Simulation summary

r²SCAN run on Li2MgIn (space group Fm-3m) finished: Li–In nearest-neighbor distance = 2.89 angstrom, Li–Mg nearest-neighbor distance = 2.89 angstrom